Computed values

| Formula | Space group | Case | Functional | Remark | Result |
|---|---|---|---|---|---|
| YHf$_{2}$ZrN$_{4}$ | R$\bar{3}$m | - | r2SCAN meta-GGA | - | net magnetization 0.0 μB per atom |
| amorphous Ge37As28Se30Te5 | - | - | r2SCAN with HSE06's shift | a learned potential made the glass; this method failed a lab check: Tauc gap, between like materials | calculated optical band gap (Tauc) 0.735 eV |
| NaB(OH)$_{4}$ | P2$_{1}$/c | - | r2SCAN+rVV10 | - | Na-projected mean phonon frequency 207 cm^-1; H-projected mean phonon frequency 1719 cm^-1; B-projected mean phonon frequency 856 cm^-1; O-projected mean phonon frequency 485 cm^-1 |
| Li$_{2}$Cu$_{2}$TeO$_{6}$ | C2/m | calculated at 300 K | r2SCAN meta-GGA | - | lattice contribution to the thermal conductivity parallel to a 6.2 W m-1 K-1; lattice thermal conductivity along the b axis 10 W m-1 K-1; LTC along the c-axis 3.6 W m-1 K-1 |
| Cd$_{2}$GaTaN$_{4}$ | I$\bar{4}$2m | - | r2SCAN meta-GGA | - | cell volume per atom 14 Å³/atom |
| VCr4Al | F-43m | - | r2SCAN meta-GGA | - | density of states at the Fermi energy 0.42 per eV per atom |
| Sc4FeAu | C2/c | - | r2SCAN meta-GGA | - | cell volume per atom 21 Å³/atom |
| YCo$_{4}$Zn$_{8}$ | I4/mmm | - | r2SCAN meta-GGA | - | number of electrons in occupied 4d states per Y atom 2.7; centre of gravity of the occupied Y 4d states with respect to the Fermi energy -2.60 eV; number of electrons in occupied 3d states per Co atom 8.0; centre of gravity of the occupied Co 3d states with respect to the Fermi energy -2.25 eV; number of electrons in occupied 3d states per Zn atom 10; centre of gravity of the occupied Zn 3d states with respect to the Fermi energy -7.50 eV |